crystal & functional & remark & result \\
\hline
cubic MgSe(100)/trigonal CaMg$_2$Sb$_2$(0001) interface & r2SCAN+rVV10 & - & ideal work of separation (W$_{sep}$) 0.708 J/m^2; shortest interatomic distance across the interface 2.63 Å; dipole potential step across the interface -0.245 eV \\
cubic CdTe(111)B/rhombohedral MoS$_2$(0001) interface & r2SCAN+rVV10 & - & ideal work of separation (W$_{sep}$) 0.33 J/m^2; shortest interatomic distance across the interface 2.99 Å; dipole potential step across the interface 0.22 eV \\
Ag(001) on BaO(001) (rock salt structure) & r2SCAN+rVV10 & this method failed a lab check: a work of adhesion's change between two substrates & separation work 0.65 J/m^2; min(W$_{sep}$, 2γ_metal) 0.65 J/m^2; equilibrium contact angle 120 degrees \\
tetragonal RuO$_2$(100)/orthorhombic YF$_3$(010) interface & r2SCAN+rVV10 & this method failed a lab check: work of separation & ideal work of separation (W$_{sep}$) 1.65 J/m^2 \\
tetragonal PdS(110)/cubic Mg$_2$Sn(110) interface & r2SCAN+rVV10 & - & ideal work of separation (W$_{sep}$) 2.11 J/m^2; shortest interatomic distance across the interface 2.37 Å; dipole potential step across the interface 1.84 eV \\
cubic LaMg$_2$(111)/tetragonal MgAs$_4$(100) interface & r2SCAN+rVV10 & this method failed a lab check: work of separation & ideal work of separation (W$_{sep}$) 1.93 J/m^2 \\
monoclinic ZrMo$_2$O$_8$(001)/cubic Si(100) interface & r2SCAN+rVV10 & - & ideal work of separation (W$_{sep}$) 1.45 J/m^2; shortest interatomic distance across the interface 1.67 Å; dipole potential step across the interface 0.213 eV \\
P21/m TiS3(001) on P42/mnm TiO2(100) & r2SCAN+rVV10 & - & ideal work of separation (W$_{sep}$) 0.25 J/m^2; shortest interatomic distance across the interface 3.05 Å; dipole potential step across the interface -0.23 eV \\